Crystal; Symmetry; Case; Method; Result; measured
D022 Pd3Nb; I4/mmm; -; PBEsol; "lowest Γ-point phonon frequency excluding acoustic modes (imaginary reported as negative) 154.9 cm-1; mean linear thermal expansivity at 300 K 8.904 ×10⁻⁶ K⁻¹; linear thermal expansivity normal to the c-axis at 300 K 7.477 ×10⁻⁶ K⁻¹; linear thermal expansion coefficient parallel to the c axis at 300 K 11.76 ×10⁻⁶ K⁻¹; average Grüneisen parameter at 300 K 2.288; constant-pressure heat capacity (Cp) at 300 K 98.12 J/(mol K)"; -
orthorhombic Ca2Si; -; -; PBEsol; "lowest Γ-point phonon frequency excluding acoustic modes (imaginary reported as negative) 94.74 cm-1; mean linear thermal expansivity at 300 K 15.28 ×10⁻⁶ K⁻¹; average Grüneisen parameter at 300 K 1.144; constant-pressure heat capacity (Cp) at 300 K 71.46 J/(mol K); S at 298.15 K 97.17 J/(mol K)"; -
OsV5Si2; P-4m2; -; PBEsol, harmonic; "ω_upper/ω_lower for the first phonon band gap (PBEsol, 1 if none) 1; ZPE (PBEsol) 49.6 meV/atom; vibrational entropy at 298 K (PBEsol) 175.2 J/(mol K); constant-volume heat capacity at 298 K (PBEsol, harmonic approximation) 172.8 J/(mol K)"; -
Bi2Mg2Ba; P-3m1; -; PBEsol; "lowest Γ-point phonon frequency excluding acoustic modes (imaginary reported as negative) 50.75 cm-1; mean linear thermal expansivity at 300 K 14.61 ×10⁻⁶ K⁻¹; linear thermal expansivity normal to the c-axis at 300 K 12.83 ×10⁻⁶ K⁻¹; linear thermal expansion coefficient parallel to the c axis at 300 K 18.16 ×10⁻⁶ K⁻¹; average Grüneisen parameter at 300 K 1.293; constant-pressure heat capacity (Cp) at 300 K 122.35 J/(mol K)"; -
ordered Ga0.75Al0.25Sb; P-4m2; -; PET-OMAD-S (machine-learned potential); "lowest Γ-point phonon frequency excluding acoustic modes (imaginary reported as negative) 49.14 cm-1; mean linear thermal expansivity at 300 K 6.733 ×10⁻⁶ K⁻¹; average Grüneisen parameter at 300 K 0.713; constant-pressure heat capacity (Cp) at 300 K 47.34 J/(mol K); S at 298.15 K 75.28 J/(mol K)"; -
β-PbF2; -; -; PET-OMAD-S (machine-learned potential); "lowest Γ-point phonon frequency excluding acoustic modes (imaginary reported as negative) 104.9 cm-1; mean linear thermal expansivity at 300 K 34.89 ×10⁻⁶ K⁻¹; average Grüneisen parameter at 300 K 3.153; constant-pressure heat capacity (Cp) at 300 K 78.24 J/(mol K); S at 298.15 K 114.66 J/(mol K)"; linear thermal expansion coefficient = 29 10⁻⁶/K (cubic, single crystal), Grüneisen parameter = 2.08 (fluorite, thermal expansion data), heat capacity = 17.75 cal/(mol K) (β, 298 K), standard entropy = 114.4 J/(mol K) (β, 298.15 K)
WZ InP; -; -; PBEsol; S at 298.15 K 64.96 J/(mol K); InP (F-43m): standard entropy = 59.8 J/(mol K) (298 K)
HgCd2S3; P3m1; -; PBEsol; "lowest Γ-point phonon frequency excluding acoustic modes (imaginary reported as negative) 28.31 cm-1; mean linear thermal expansivity at 300 K 2.849 ×10⁻⁶ K⁻¹; average Grüneisen parameter at 300 K 0.339; constant-pressure heat capacity (Cp) at 300 K 139.62 J/(mol K); S at 298.15 K 232.98 J/(mol K)"; -
BeLiBO3; Cc; -; r²SCAN, harmonic, at constant volume; r2SCAN harmonic phonon heat capacity at 298 K 78.6 J/(mol K); -
ScYO3; R3c; -; PBEsol, harmonic; "ω_upper/ω_lower for the first phonon band gap (PBEsol, 1 if none) 1.09; ZPE (PBEsol) 62.4 meV/atom; vibrational entropy at 298 K (PBEsol) 94.0 J/(mol K); constant-volume heat capacity at 298 K (PBEsol, harmonic approximation) 98.5 J/(mol K)"; -
VCo17O24; P-3m1; -; a learned potential, quasi-harmonic to first order, at constant pressure, on a structure that the potential relaxed and DFT didn't; MLIP-predicted specific heat at constant pressure at 300 K 731 J/(mol K); -
Li4SrP2; R-3m; -; PBEsol, quasi-harmonic to first order, at constant pressure, with the electrons' part, if any; constant-pressure heat capacity at 300 K calculated with PBEsol 153.3 J/(mol K); -
L21-AlTiNi2; -; -; PBEsol, quasi-harmonic to first order, at constant pressure; constant-pressure heat capacity at 300 K calculated with PBEsol 95.2 J/(mol K); -
Li2CsAsS4; I-42m; element: Li; r²SCAN+rVV10, harmonic; "high-to-low edge ratio of the lowest-lying vibrational band gap at the r2SCAN level (1 if no gap opens) 1.21; zero-point vibrational energy (ZPVE) from the r2SCAN meta-GGA 37.8 meV/atom; vibrational entropy S_vib at 298 K (r2SCAN) 252.8 J/(mol K); r2SCAN harmonic phonon heat capacity at 298 K 180.8 J/(mol K); centroid of the Li-projected phonon DOS calculated with r2SCAN 229 cm-1; square root of the one-axis MSD of lithium atoms at 298 K calculated with the r²SCAN functional 0.186 Å"; -
In6ScTh; Fm-3m; element: Sc; PET-MAD, harmonic (on a structure that the potential relaxed and DFT didn't); "first phononic band gap edge ratio from a machine-learned interatomic potential (upper/lower, 1 when there is no gap) 1; zero-point vibrational energy (ZPVE) from a machine-learning interatomic potential 17.9 meV/atom; vibrational contribution to the entropy at T = 298 K (ML potential) 370.4 J/(mol K); harmonic phonon heat capacity at 298 K calculated with a machine-learned potential 195.2 J/(mol K); Sc-projected average phonon frequency ⟨ω⟩ (ML potential) 121 cm-1; 1D u_rms (Sc, 298 K, ML potential) 0.139 Å"; -
Ti2Zr2SbAs; I4mm; -; PBEsol, harmonic; "ω_upper/ω_lower for the first phonon band gap (PBEsol, 1 if none) 1; ZPE (PBEsol) 35.2 meV/atom; vibrational entropy at 298 K (PBEsol) 179.4 J/(mol K)"; -